[r2SCAN+rVV10, harmonic] Hg2CdTe2Se (space group #36): ratio of the lowest phonon gap's upper edge to its lower (1 if there is no gap) by r2SCAN = 1.09, zero-point energy by r2SCAN = 17.7 meV per atom, vibrational entropy at 298 K by r2SCAN = 307.2 J/(mol K)